With r2SCAN, we obtain for SnHPO3 (tin(II) phosphite) (R3) a unit cell volume (hexagonal axes) of 309.4 Å³ and a number of formula units Z of 3.

With PBEsol, we obtain for Ti3RuAl2 (P4/mmm) a unit-cell volume of 91.06 Å³ and a number of atoms in the cell of 6.

With PBEsol, we obtain for CdCuO2 (P-4m2) a unit cell volume (Z = 1) of 46.93 Å³.

With MACE-MPA-0 (machine-learned potential), we obtain for CsCl-type MgRh (Pm-3m) a volume of the unit cell (2 atoms) of 30.79 Å³.

With HSE06+D3, we obtain for C5H13Cl3N2Zn (P2_1) a cell volume V of 520.7 Å³ and a number of formula units Z of 2.

With r2SCAN, we obtain for TaVCo2 (P2_1/m) a cell volume V (Z = 2) of 103.6 Å³.

With r2SCAN, we obtain for HfWSi (Pnma) a cell volume V of 196.9 Å³ and a number of atoms in the cell of 12.

Calculations on Ta3CN2 (P6_3/mmc) with PBEsol yield a unit cell volume (Z = 2) of 131.0 Å³ and a volume per atom of 10.91 Å³.

With LAK, we obtain for La6SnSiC2 (Fm-3m) a unit-cell volume (40 atoms) of 1150 Å³ and a volume per atom of 28.75 Å³.

Calculations on NbFeCo (Cmcm) with r2SCAN yield a unit cell volume (24 atoms) of 324.0 Å³.

With r2SCAN, we obtain for V4Pt (R-3m) a cell volume (hexagonal axes, Z = 3) of 202.7 Å³ and a volume per atom of 13.51 Å³.

Calculations on YRu2Si2 (I4/mmm) with WC yield a volume of the conventional unit cell (10 atoms) of 164.2 Å³.

With rSCAN, we obtain for TaMoW2 (Fm-3m) a volume of the conventional unit cell (Z = 4) of 259.9 Å³.

Calculations on Ca2Li2STeF2 (P4mm) with rev-vdW-DF2 yield a conventional cell volume of 140.9 Å³ and a number of formula units Z of 1.

Calculations on CsIF (I4/mmm) with HSE06 yield a conventional cell volume (12 atoms) of 424.2 Å³.

With PBEsol, we obtain for Ag2CdSnSSe3 (Aem2) a unit cell volume (32 atoms) of 846.0 Å³.

With LDA, we obtain for zinc-blende ZnSe a unit cell volume (8 atoms) of 174.5 Å³ and a volume per atom of 21.82 Å³.

With r2SCAN, we obtain for Cs2Zn3GeSb4 (Ibam) a cell volume V (Z = 4) of 1271 Å³.

With MACE-MPA-0+D3(BJ) (machine-learned potential), we obtain for SrTiN2 (P4/nmm) a volume of the unit cell (8 atoms) of 115.9 Å³.

With r2SCAN, we obtain for Sc4RhGe8 (Pmm2) a unit cell volume of 236.9 Å³ and a number of formula units Z of 1.

With r²SCAN+rVV10, we obtain for AcSbTe3S (P4/nmm) a volume of the conventional unit cell of 360.0 Å³ and a number of formula units Z of 2.

With r²SCAN+rVV10, we obtain for Ca2AsI (R-3m) a cell volume V (hexagonal axes, Z = 3) of 365.2 Å³.

Calculations on NaSbO3·H2O (C2/m) with r²SCAN+rVV10 yield a unit cell volume of 349.1 Å³, a number of atoms in the cell of 32 and a volume per atom of 10.91 Å³.

Calculations on matlockite PbFCl with RPBE yield a cell volume V (Z = 2) of 133.9 Å³.